crystal, symmetry, theory, remark, result
MoB-type tungsten monoboride, -, r²SCAN, -, unit cell volume 165.9 Å³; number of atoms in the cell 16; volume per atom 10.37 Å³
SnPbSeTe, "R3m, no. 160", LDA, -, cell volume (hexagonal axes) 344.9 Å³; number of formula units Z 3
CdAgICl2, "Cm, no. 8", r²SCAN, -, conventional cell volume 599.8 Å³; number of atoms in the cell 20
intermetallic AuCuIn8, "C222, no. 21", PET-OMat-S (machine-learned potential), -, cell volume V 502.9 Å³; number of atoms in the cell 20
yttrium scandium fluoride YScF6, "Fm-3m, no. 225", PET-MAD-S 1.6 (machine-learned potential), -, cell volume (Z = 4) 588.2 Å³
Na2Nb2Se3S, P3m1, LDA, -, volume of the conventional unit cell 151.8 Å³; number of formula units Z 1
Bi2AsSe, "R-3m, no. 166", MACE-MPA-0 (machine-learned potential), doubtful: it relaxed to a cell whose proportions differ from the given one's by over 8%, "cell volume V (hexagonal axes, 12 atoms) 338.1 Å³"
hafnium niobium phosphide HfNbP, "Pnma, no. 62", r²SCAN, -, cell volume V 200.9 Å³; number of atoms in the cell 12
intermetallic W2PtPd3, "Pmm2, no. 25", HSE06, -, unit cell volume (6 atoms) 88.66 Å³; volume per atom 14.78 Å³
dicalcium nitride, "R-3m, no. 166", rev-vdW-DF2, -, unit cell volume (hexagonal axes) 209.8 Å³; number of formula units Z 3; volume per atom 23.31 Å³
CaTi2Ir2, I4/mmm, r²SCAN, -, conventional cell volume 193.8 Å³; number of formula units Z 2
Th2Ir2Pb, Cmmm, PBEsol, -, cell volume 239.7 Å³; number of atoms in the cell 10; volume per atom 23.97 Å³
Sr14Ge11N6, Pmmn, r²SCAN+rVV10, -, volume of the unit cell (62 atoms) 1495 Å³
Po2As2Se, "R-3m, no. 166", PET-MAD-S 1.6+D3(BJ) (machine-learned potential), -, "unit cell volume (hexagonal axes, Z = 3) 409.2 Å³"
IrCo4Al7, Pmmm, PET-OMat-S (machine-learned potential), -, unit cell volume (12 atoms) 179.0 Å³
intermetallic Ag2Pd3Zn, "P4/mmm, no. 123", r²SCAN, -, volume of the conventional unit cell 92.08 Å³; number of formula units Z 1
lithium titanium niobium oxide LiTi6Nb3O20, "Cmm2, no. 35", r²SCAN, -, cell volume 648.6 Å³; number of formula units Z 2
silicon diselenide, "P3221, no. 154", PBEsol, -, volume of the conventional unit cell (Z = 3) 222.7 Å³
Rb4SSe, P4/mmm, MS-B86bl, -, unit cell volume (6 atoms) 265.5 Å³; volume per atom 44.26 Å³
beta-copper(II) selenide, -, PBE, -, conventional cell volume (24 atoms) 482.1 Å³; volume per atom 20.09 Å³
Al6PAs5, "Pm, no. 6", r²SCAN, -, conventional cell volume 269.3 Å³; number of atoms in the cell 12
Al3Co4SiGe4, "I-42m, no. 121", vdW-DF3-opt2, -, conventional cell volume (24 atoms) 346.0 Å³
Sc4FeCu3, Pmmm, PBEsol, -, unit-cell volume (8 atoms) 128.2 Å³
CaZrO, R3m, r²SCAN, -, cell volume (hexagonal axes) 317.5 Å³; number of atoms in the cell 18